Calculated properties

* Cu<sub>2</sub>LaSi<sub>2</sub> (Fmmm, No. 69): PET-OMAD-S (machine-learned potential) volume of the conventional unit cell (Z = 4) 330.3 Å³, volume per atom 16.52 Å³
* ordered ZnTe<sub>0.25</sub>Se<sub>0.75</sub> (I-42m, No. 121): r2SCAN+rVV10 conventional cell volume (16 atoms) 380.3 Å³
* NaAsS<sub>2</sub> (R-3m, No. 166): vdW-DF-cx cell volume V (hexagonal axes) 247.4 Å³, number of atoms in the cell 12
* Pd2B (Pnnm): GGA-PBEsol volume of the unit cell 74.46 Å³, number of atoms in the cell 6
* SnNb<sub>12</sub>Ge<sub>3</sub> (R-3c, No. 167): r2SCAN meta-GGA volume of the unit cell (hexagonal axes) 1676 Å³, number of formula units Z 6
* cubic Laves phase Ni<sub>2</sub>Zr: EAM (force field) cell volume V (Z = 8) 321.8 Å³
* Ba10(O2)(PO4)6 (P-1): r2SCAN meta-GGA unit-cell volume (Z = 1) 688.4 Å³, volume per atom 16.39 Å³
* ordered Ta<sub>0.5</sub>Nb<sub>0.5</sub>C (R-3m, No. 166): GGA-PBE volume of the conventional unit cell (hexagonal axes, 12 atoms) 134.8 Å³, volume per atom 11.23 Å³
* Pa<sub>2</sub>CsP<sub>3</sub> (P-3m1, No. 164): r2SCAN meta-GGA cell volume V (Z = 1) 165.8 Å³
* wolframite-type InVO4 (P2/c): r2SCAN meta-GGA unit cell volume (12 atoms) 132.3 Å³
* Ti3VO8 (C222): r2SCAN+U unit-cell volume (Z = 2) 275.0 Å³, volume per atom 11.46 Å³
* In<sub>6</sub>P<sub>3</sub>As<sub>2</sub>Sb (Pmm2, No. 25): GGA-PBEsol volume of the unit cell 332.9 Å³, number of atoms in the cell 12, volume per atom 27.74 Å³
* BaZnSi (P4/nmm): GGA-PBE volume of the conventional unit cell (6 atoms) 155.8 Å³
* MoPd4 (I4/m): HSE06 hybrid DFT unit-cell volume 146.7 Å³, number of atoms in the cell 10
* BiIn<sub>4</sub>Sb<sub>3</sub> (P-43m, No. 215): GGA-PBEsol unit cell volume (8 atoms) 283.4 Å³, volume per atom 35.43 Å³
* Cs<sub>2</sub>PbSe<sub>2</sub>O<sub>6</sub> (R-3m, No. 166): HSE06 hybrid DFT unit cell volume (hexagonal axes) 696.0 Å³, number of atoms in the cell 33
* CuPtPdTi (F-43m, No. 216): r2SCAN meta-GGA unit-cell volume (16 atoms) 229.1 Å³
* Y4Al3Zn3 (Amm2): r2SCAN meta-GGA unit cell volume (20 atoms) 438.5 Å³
* Ni<sub>2</sub>CoSi<sub>6</sub> (P-3m1, No. 164): PET-OMat-S (machine-learned potential) unit cell volume (Z = 1) 117.5 Å³
* ThOHCl (R-3m, No. 166): r2SCAN+D3(BJ) unit-cell volume (hexagonal axes, 24 atoms) 402.5 Å³, volume per atom 16.77 Å³
* Bi<sub>6</sub>PbBa<sub>3</sub>Se<sub>13</sub> (P2<sub>1</sub>/m, No. 11): r2SCAN+rVV10 unit cell volume (Z = 2) 1384 Å³
* Ti<sub>2</sub>HfN (Cmmm, No. 65): DFT-LDA volume of the unit cell (8 atoms) 112.4 Å³
* In<sub>2</sub>La<sub>3</sub> (Immm, No. 71): PET-OMat-S (machine-learned potential) unit cell volume 326.0 Å³, number of atoms in the cell 10, volume per atom 32.60 Å³
* Y12GaAl7 (I4/mcm): r2SCAN meta-GGA unit cell volume 2110 Å³, number of formula units Z 4
* AlZn<sub>2</sub>Ni<sub>3</sub> (P-3m1, No. 164): r2SCAN meta-GGA conventional cell volume (6 atoms) 69.72 Å³
* K<sub>3</sub>Cs<sub>3</sub>As<sub>2</sub> (R-3m, No. 166): GGA-PBEsol cell volume (hexagonal axes) 1181 Å³, number of formula units Z 3
* BiSn<sub>3</sub>Au<sub>3</sub> (R-3, No. 148): r2SCAN meta-GGA volume of the conventional unit cell (hexagonal axes, 42 atoms) 1109 Å³
* BiRb<sub>2</sub>Cs (Fm-3m, No. 225): r2SCAN+rVV10 cell volume V (Z = 4) 717.0 Å³
* Zn2PN3 (Cmc21): r2SCAN meta-GGA unit-cell volume 250.8 Å³, number of formula units Z 4, volume per atom 10.45 Å³
* Co<sub>2</sub>IrNb (P4/mmm, No. 123): r2SCAN meta-GGA volume of the conventional unit cell (Z = 1) 51.43 Å³
* Mo<sub>2</sub>TaHf (P4/mmm, No. 123): WC conventional cell volume 68.45 Å³, number of atoms in the cell 4
* Ti3Ni2Zn3 (P-62m): r2SCAN meta-GGA volume of the unit cell (Z = 1) 114.1 Å³, volume per atom 14.26 Å³